{"formula": "CaNiSrZn", "sg": "R3m, no. 160", "xc": "DFT-r2SCAN", "length of lattice vector a [Å]": 4.189, "lattice parameter c [Å]": 22.85, "crystallographic density Dx [g/cm³]": 3.612, "average nearest-neighbor distance [Å]": 2.768, "shortest interatomic distance [Å]": 2.419}